DFT results

compound  space group  theory  result
diamond cubic Si  -  MS2  cell volume V 160.7 Å³; number of atoms in the cell 8
Nb₄MoGaSn₂ intermetallic  I4/mcm, No. 140  r2SCAN+rVV10  cell volume V (Z = 4) 572.5 Å³; volume per atom 17.89 Å³
Mo₇Tc₂Pb intermetallic  P4/nmm, No. 129  r2SCAN+rVV10  cell volume V 330.6 Å³; number of formula units Z 2
cadmium zinc telluride (CdZn₂Te₃)  P3m1, No. 156  PBE  cell volume V (6 atoms) 190.5 Å³; volume per atom 31.75 Å³
silver indium aluminum oxide (Ag₂InAlO₄)  P3̄m1, No. 164  r²SCAN  cell volume V 102.6 Å³; number of formula units Z 1; volume per atom 12.82 Å³
magnesium zinc cadmium sulfide (Mg₄Zn₃CdS₈)  C2, No. 5  HSE06  cell volume V 702.0 Å³; number of atoms in the cell 32
Os4Hg3Si3  C2/m  PET-MAD-S 1.6 (machine-learned potential)  cell volume V (Z = 2) 344.4 Å³
NaCl-type NpP  -  r²SCAN  cell volume V 184.1 Å³; number of atoms in the cell 8
hafnium zirconium oxide (HfZrO₄)  Pmmn, No. 59  PBEsol  cell volume V 132.1 Å³; number of atoms in the cell 12
Y₂Rh₃PtGa₄ intermetallic  P4̄m2, No. 115  r²SCAN  cell volume V 178.0 Å³; number of atoms in the cell 10
CdBeV4O8  F-43m  LDA  cell volume V (Z = 4) 526.7 Å³; volume per atom 9.405 Å³
barium palladium arsenide (BaPd₂As₂)  Fmmm, No. 69  PBEsol  cell volume V (20 atoms) 412.2 Å³
Ag₂SCl₆  C2/m, No. 12  PET-MAD-S 1.6 (machine-learned potential)  cell volume V 416.4 Å³; number of atoms in the cell 18
HfZrGe₂O₈  P2, No. 3  PBEsol  cell volume V 146.3 Å³; number of formula units Z 1
zirconium titanium silicide (ZrTiSi₄)  C2/m, No. 12  PBEsol  cell volume V 180.1 Å³; number of formula units Z 2
Mg₂SnSiO₆  R3, No. 146  PBE+U  cell volume V (hexagonal axes) 308.6 Å³; number of atoms in the cell 30; volume per atom 10.29 Å³
WTiMo2O8  Cm  r²SCAN  cell volume V 300.4 Å³; number of formula units Z 2; volume per atom 12.51 Å³
InGaNAs  R3m  PBE  cell volume V (hexagonal axes, 12 atoms) 236.2 Å³
Cd4SeTe3  Cm  r²SCAN  cell volume V 538.0 Å³; number of formula units Z 2; volume per atom 33.63 Å³
SnSi7C8  P-4m2  PET-OMAD-S+D3(BJ) (machine-learned potential)  cell volume V (16 atoms) 172.2 Å³
gadolinium antimonide (Gd₄Sb₃)  I4̄3d, No. 220  r2SCAN+rVV10  cell volume V (28 atoms) 795.5 Å³
SnGeW₂O₁₀  Pm, No. 6  SevenNet-0 (machine-learned potential)  cell volume V 254.8 Å³; number of formula units Z 1; volume per atom 18.20 Å³
ScAlCO  P6₃mc, No. 186  r²SCAN  cell volume V 93.12 Å³; number of atoms in the cell 8; volume per atom 11.64 Å³
Rb₇O₂Cl₃  I4/mmm, No. 139  r2SCAN+rVV10  cell volume V 773.3 Å³; number of atoms in the cell 24
KCaAsO4  Cmcm  r²SCAN  cell volume V 419.4 Å³; number of atoms in the cell 28
O  Cmme, No. 67  LDA  cell volume V 84.03 Å³; number of atoms in the cell 8
RbH₂I  Pmmn, No. 59  r²SCAN  cell volume V (Z = 2) 258.7 Å³
indium gallium aluminum phosphide (In₃GaAlP₅)  Cm, No. 8  PBE0  cell volume V 467.6 Å³; number of formula units Z 2
indium fluoride (InF₃)  R3̄c, No. 167  PBEsol  cell volume V (hexagonal axes) 358.3 Å³; number of formula units Z 6; volume per atom 14.93 Å³
AcCl₂F  C2/m, No. 12  optB86b-vdW  cell volume V 372.2 Å³; number of atoms in the cell 16; volume per atom 23.26 Å³
calcium magnesium manganese phosphide (CaMgMnP₂)  P3m1, No. 156  r²SCAN  cell volume V (Z = 1) 103.3 Å³
NaZnAsS₃  P2₁/m, No. 11  r2SCAN+rVV10  cell volume V (12 atoms) 255.1 Å³; volume per atom 21.26 Å³